r²SCAN+rVV10 gives monoclinic K2Mn3SnAs4 (space group Cm) a unit-cell volume (Z = 2) of 491.6 Å³.
SevenNet-l3i5 (machine-learned potential) gives monoclinic Na3CrH6 (space group C2/m) a volume of the conventional unit cell of 231.1 Å³ and a number of atoms in the cell of 20.
PBEsol gives monoclinic Ga2TaNbO8 (space group Cm) a unit cell volume of 298.8 Å³ and a number of formula units Z of 2.
r2SCAN gives Ca4C3 (space group P6/mmm) a unit cell volume of 387.2 Å³ and a number of atoms in the cell of 14.
PW91 predicts that beta-IrTi (space group Pm-3m) has a volume of the unit cell of 30.30 Å³ and a number of atoms in the cell of 2.
SevenNet-0 (machine-learned potential) predicts that trigonal MgCdZn2S4 (space group P3m1) has a cell volume V of 179.0 Å³ and a number of atoms in the cell of 8.
PET-OMAD-S (machine-learned potential) gives Cs2YAgCl6 (space group Fm-3m) a unit cell volume (40 atoms) of 1181 Å³ and a volume per atom of 29.52 Å³.
HSE06 predicts that NaBaZnSb (space group F-43m) has a conventional cell volume of 508.4 Å³ and a number of formula units Z of 4.
MACE-MPA-0 (machine-learned potential) gives tetragonal Sc3TiAu4 (space group P4/mmm) a cell volume of 153.2 Å³ and a number of atoms in the cell of 8.
PBEsol predicts that orthorhombic Cd2ZnTe3 (space group Immm) has a unit cell volume of 306.6 Å³, a number of atoms in the cell of 12 and a volume per atom of 25.55 Å³.
PBE predicts that tetragonal HfWO5 (space group I4mm) has a conventional cell volume (Z = 2) of 275.9 Å³ and a volume per atom of 19.71 Å³.
r2SCAN gives monoclinic Ba3Pt2O7 (space group Cc) a volume of the conventional unit cell (96 atoms) of 1557 Å³ and a volume per atom of 16.22 Å³.
r2SCAN predicts that tetragonal ordered AlSb0.5As0.5 (space group P-4m2) has a volume of the conventional unit cell (4 atoms) of 104.3 Å³.
MACE-MPA-0 (machine-learned potential) gives rhombohedral lanthanum gallate a unit cell volume (hexagonal axes, Z = 6) of 363.9 Å³ and a volume per atom of 12.13 Å³.
SCAN predicts that EuSiN2 (space group P3m1) has a volume of the unit cell of 53.88 Å³, a number of atoms in the cell of 4 and a volume per atom of 13.47 Å³.
PBEsol gives rhombohedral Sn2CGe (space group R3m) a volume of the unit cell (hexagonal axes, Z = 3) of 261.3 Å³.